Calculated properties

PBEsol predicts that Al₇GaS₁₄Sr₂ (P1, #1) has a unit cell volume of 568.6 Å³ and a number of atoms in the cell of 24.
MACE-MPA-0 (machine-learned potential) predicts that AlCuHf₂O₆ (R3, #146) has a unit cell volume (hexagonal axes) of 338.5 Å³ and a number of atoms in the cell of 30.
MACE-MPA-0 (machine-learned potential) gives CrFe₂S₄ (Cm, #8) a unit cell volume (Z = 2) of 198.8 Å³ and a volume per atom of 14.20 Å³.
SevenNet-l3i5 (machine-learned potential) predicts that Ru₃Si₂Y (P6/mmm, #191) has a unit cell volume (Z = 1) of 97.61 Å³.
r2SCAN+rVV10 gives Rb2CeS3 (C2/m) a unit cell volume of 719.5 Å³, a number of formula units Z of 4 and a volume per atom of 29.98 Å³.
PBE gives PdPtSi₂ (Pmc2₁, #26) a unit cell volume of 121.7 Å³ and a number of atoms in the cell of 8.
PBEsol gives Zn4GaGe (Pmmm) a unit cell volume of 93.31 Å³ and a number of formula units Z of 1.
LDA gives AgO₂Sr (C2/m, #12) a unit cell volume of 234.2 Å³ and a number of atoms in the cell of 16.
PBE+D3(BJ) predicts that CdCu₂Se₄Si (I4̄, #82) has a unit cell volume of 359.7 Å³ and a number of formula units Z of 2.
vdW-DF3-opt2 gives Cl₃InMg (R3̄, #148) a unit cell volume (hexagonal axes) of 820.2 Å³, a number of atoms in the cell of 30 and a volume per atom of 27.34 Å³.
r2SCAN gives Ba₄Be₄Si₁₉ (R3c, #161) a unit cell volume (hexagonal axes) of 3235 Å³, a number of formula units Z of 6 and a volume per atom of 19.97 Å³.
r2SCAN+D4 gives HCl (hydrogen chloride) (P6₃/m, #176) a unit cell volume (12 atoms) of 236.5 Å³.